Simulation summary

| compound | symmetry | theory | remark | result |
|---|---|---|---|---|
| CaCoMnO4 | #62 | DFT-r2SCAN | - | magnetic moment 0.00 μB per formula unit |
| NaO5PZr | #15 | DFT-r2SCAN | - | net magnetic moment 0.00 μB/formula unit |
| CsInPt5Te2 | #123 | DFT-r2SCAN | - | magnetic moment 0.00 μB per formula unit |
| Ag5Ca2 | #72 | revTPSS | - | total magnetic moment per formula unit 0.00 μB |
| LaPBr | C2/m | r²SCAN+rVV10 | - | magnetic moment 0.00 μB/formula unit |
| BaF6Si | #216 | DFT-r2SCAN | - | total magnetic moment 0.00 μB/formula unit |
| Pd11Zr6 | #12 | DFT-r2SCAN | - | total magnetic moment 0.00 μB/formula unit |
| B4Fe7Ni | #38 | DFT-r2SCAN | another spin order may be lower | magnetic moment per formula unit 16.23 μB |